{"formula": "aluminum niobate (AlNbO₄)", "sg": "Cmcm", "xc": "r²SCAN", "density [g/cm³]": 4.335, "mean distance to the nearest neighbour [Å]": 1.850, "lattice constant a [Å]": 5.640, "lattice constant b [Å]": 8.564, "lattice constant c [Å]": 5.833, "mean distance from the Nb site to its 4 nearest neighbours [Å]": 1.859}
{"formula": "manganese dioxide (MnO₂)", "sg": "Pnma", "xc": "r2SCAN+rVV10", "density [g/cm³]": 5.12, "energy above competing phases [meV/atom]": 11, "cohesive energy [eV/atom]": 5.12, "lab value": "MnO2 (phase not stated): cohesive energy 1299.1 kJ/mol (298.15 K, atomisation enthalpy at 298 K); MnO2 (pyrolusite, rutile type, P42/mnm): density 5.234 g/cm³ (298 K, X-ray density)"}
{"formula": "TaPtAl", "sg": "F-43m", "xc": "r²SCAN", "density [g/cm³]": 12.18, "energy above competing phases [meV/atom]": 26, "cohesive energy [eV/atom]": 6.52}
{"formula": "MgRhTeO₆", "sg": "P-31c", "xc": "HSE", "calculated band gap [eV]": 0.71}